DFT results

Sr2Ca3As3 (space group P63/mcm) was studied in r2SCAN+rVV10, where its electrons outside the atoms per formula unit equals 0.28.